Computed values

With r²SCAN+U, we obtain for Sr₄Y₂Fe₆O₁₅ (strontium yttrium iron oxide) (Fmm2) an electron density of states mass of 1.2 m_e, an effective density of conduction states at 300 K of 3.5e+19 per cm³, a distance to the next conduction band of its spin of 0.42 eV, a hole mass of 31 m_e, a hole density of states mass of 20 m_e and an effective density of valence states at 300 K of 2.3e+21 per cm³.

Calculations on Cs₃SrPu₂O₉ (cesium strontium plutonium oxide) (Cm) with DFT (r2SCAN) yield an electron density of states mass of 5.9 m_e, an effective density of conduction states at 300 K of 3.6e+20 per cm³, a distance to the next conduction band of its spin of 0.04 eV, a hole mass of 33 m_e, a hole density of states mass of 16 m_e and an effective density of valence states at 300 K of 1.6e+21 per cm³.

With r²SCAN+rVV10, we obtain for SrB₂H₆ (R3m) an electron density of states mass of 8.2 m_e, an effective density of conduction states at 300 K of 5.9e+20 per cm³, a distance to the next conduction band of 0.83 eV, a hole mass of 2.1 m_e, a hole density of states mass of 13 m_e and an effective density of valence states at 300 K of 1.2e+21 per cm³.

With r²SCAN+U, we obtain for Sc7V9O24 (P1) an electron density of states mass of 9.0 m_e, an effective density of conduction states at 300 K of 6.7e+20 per cm³, a distance to the next conduction band of its spin of 0.01 eV, a distance to the conduction bottom of the other spin of 0.93 eV, a hole mass of 22 m_e and a hole density of states mass of 10 m_e.

With r²SCAN+rVV10, we obtain for Yb(O₂)F₂ (C2/m) an electron density of states mass of 11 m_e, an effective density of conduction states at 300 K of 8.7e+20 per cm³, a distance to the next conduction band of its spin of 0.59 eV, a hole mass of 5.2 m_e, a hole density of states mass of 6.4 m_e and an effective density of valence states at 300 K of 4.1e+20 per cm³.

With r²SCAN+rVV10, we obtain for K2SnBr6 (P4/mnc) an electron density of states mass of 0.48 m_e, an effective density of conduction states at 300 K of 8.3e+18 per cm³, a distance to the next conduction band of 0.85 eV, a hole mass of 1.8 m_e, a hole density of states mass of 3.6 m_e and an effective density of valence states at 300 K of 1.7e+20 per cm³.

Calculations on AgPS₂ (R3̄) with DFT (r2SCAN) yield an electron density of states mass of 6.8 m_e, an effective density of conduction states at 300 K of 4.5e+20 per cm³, a distance to the next conduction band of 0.15 eV, a hole mass of 1.9 m_e, a hole density of states mass of 6.0 m_e and an effective density of valence states at 300 K of 3.7e+20 per cm³.

With DFT (r2SCAN), we obtain for Li₆NClF₂ (C2/m) an electron density of states mass of 0.55 m_e, an effective density of conduction states at 300 K of 1e+19 per cm³, a distance to the next conduction band of 1.66 eV, a hole mass of 3.5 m_e, a hole density of states mass of 4.7 m_e and an effective density of valence states at 300 K of 2.5e+20 per cm³.